r2SCAN+rVV10 gives NpSbTe$_{4}$ [C2/m] a (ρλ)_max (worst transport axis) of 78.8 ×10⁻¹⁶ Ω m².